Computed values

Calculations on CrF6Na (P-1) with r2SCAN+U yield a formation energy of -2.5 eV per atom.
With MS2, we obtain for AsBiY2 (P4/mmm) a formation energy of -1.3 eV per atom.
With PET-OMat-S (machine-learned potential), we obtain for AuIrNb3V3 (R3) a formation energy of -0.2 eV per atom.
With r²SCAN, we obtain for Zr4Co4AlIn (C2/m) a formation energy of -0.3 eV per atom.
With r²SCAN, we obtain for B8Ni8Sr3 (P-1) a formation energy of -0.3 eV per atom.
With r2SCAN+D3(BJ), we obtain for HfS3Se5V3 (Pm) a formation energy of -1.1 eV per atom.
With r²SCAN, we obtain for V4Ga2N (I41/amd) a formation energy of -0.6 eV per atom.
Calculations on S4Sn3Te2 (P3m1) with rev-vdW-DF2 yield a formation energy of -0.1 eV per atom.
Calculations on Au2B (Pnnm) with BLYP yield a formation energy of 0.5 eV per atom.
Calculations on HfVBr6 (P-31m) with r2SCAN+U+rVV10 yield a formation energy of -1.4 eV per atom.
Calculations on As2CsK2Rb3 (P3m1) with PBEsol yield a formation energy of -0.3 eV per atom.
Calculations on Br9Li2PuRb3 (P-3m1) with r2SCAN+rVV10 yield a formation energy of -1.8 eV per atom.